DFT results

Task: estimate the r2SCAN+rVV10 result for La₈Sb₄AsSe₃ (R-3m).
Answer: absorption cross section per unit volume of a small sphere in water from 400 to 700 nm 11 μm²/μm³ and absorption cross section per unit volume of a small sphere in water from 700 to 1350 nm 11 μm²/μm³

Task: estimate the r2SCAN+rVV10 result for CmOI (P4/nmm).
Answer: maximum local magnetic moment 6.35 Bohr magnetons, net magnetization 0.00 T and energy of the lowest non-ferromagnetic order relative to the ferromagnetic state -25.9 meV per magnetic atom